Simulation summary

formula, space group, method, result
rhombohedral zinc silicon nitride, No. 160, MS1, volume of the conventional unit cell (hexagonal axes) 126.3 Å³; number of formula units Z 3
rhombohedral BaCa3Rh8In4, No. 166, GGA-PBEsol, volume of the conventional unit cell (hexagonal axes) 1098 Å³; number of formula units Z 3
cubic Tl2LiSbI6, No. 225, r²SCAN, volume of the conventional unit cell 1632 Å³; number of atoms in the cell 40
beta-Na2ThF6, -, r²SCAN, volume of the conventional unit cell 117.0 Å³; number of atoms in the cell 9
cubic zirconium oxysulfide, No. 198, r²SCAN, volume of the conventional unit cell 187.4 Å³; number of formula units Z 4
orthorhombic Sm2Cu2In, No. 65, MACE-MPA-0 (machine-learned potential), volume of the conventional unit cell 226.5 Å³; number of atoms in the cell 10
orthorhombic NiRh2, No. 71, r²SCAN, volume of the conventional unit cell (Z = 2) 77.04 Å³
trigonal Sc2Pd3Sn, No. 164, r²SCAN, volume of the conventional unit cell 211.6 Å³; number of atoms in the cell 12
tetragonal ordered Hg0.8Zn0.2S, No. 119, r2SCAN+D3(BJ), volume of the conventional unit cell 484.4 Å³; number of atoms in the cell 20; volume per atom 24.22 Å³
orthorhombic Ta2WCN2, No. 38, rev-vdW-DF2, volume of the conventional unit cell (Z = 2) 135.5 Å³
monoclinic BeAt2, No. 15, optPBE-vdW, volume of the conventional unit cell (12 atoms) 471.2 Å³; volume per atom 39.27 Å³
Au2(SO4)3, P-42c, r2SCAN+rVV10, volume of the conventional unit cell 685.1 Å³; number of formula units Z 2
rhombohedral KAgMnF7, No. 146, r2SCAN+U, volume of the conventional unit cell (hexagonal axes) 416.1 Å³; number of formula units Z 3; volume per atom 13.87 Å³
cubic perovskite cesium calcium fluoride, -, GGA-PBEsol, volume of the conventional unit cell (Z = 1) 90.59 Å³
hexagonal ScRhZn, No. 189, r²SCAN, volume of the conventional unit cell 146.3 Å³; number of formula units Z 3; volume per atom 16.26 Å³
orthorhombic ordered In0.25Ga0.75As, No. 38, r2SCAN-L, volume of the conventional unit cell (16 atoms) 412.2 Å³; volume per atom 25.77 Å³
trigonal Na2Ga4O7, No. 147, r²SCAN, volume of the conventional unit cell 150.7 Å³; number of atoms in the cell 13
orthorhombic Li4AlTaO6, No. 38, GGA-PBEsol, volume of the conventional unit cell 252.9 Å³; number of formula units Z 2
KDP-type ammonium dihydrogen arsenate, -, r²SCAN, volume of the conventional unit cell 448.3 Å³; number of atoms in the cell 48
LuMn6Ge6, P6/mmm, GGA-PBE, volume of the conventional unit cell 187.2 Å³; number of formula units Z 1
SnPtS2Se2, P2/m, rev-vdW-DF2, volume of the conventional unit cell (Z = 1) 135.9 Å³
orthorhombic ordered TaGe0.5Si1.5, No. 38, PW91, volume of the conventional unit cell (12 atoms) 182.7 Å³
tetragonal hafnium monohydride, No. 129, r²SCAN, volume of the conventional unit cell (4 atoms) 49.88 Å³
monoclinic PdPtZn4, No. 12, r²SCAN, volume of the conventional unit cell (12 atoms) 168.4 Å³; volume per atom 14.03 Å³